DFT results

Calculations on hexagonal ZrNiAl [P-62m, No. 189] with r2SCAN+DMFT at 600 K with a fixed double counting yield a magnetic-ion character at the poorer band edge in DMFT, set to 0 if gapless or if a wide band determines the gap of 0.00 % and an electronic heat capacity coefficient by DMFT of 2.61 mJ/(mol K²).
With PBEsol+DMFT at 600 K with a fixed double counting, we obtain for TaVC [P3m1] a magnetic-ion character at the poorer band edge in DMFT, set to 0 if gapless or if a wide band determines the gap of 0.00 % and an electronic heat capacity coefficient by DMFT of 2.4 mJ/(mol K²).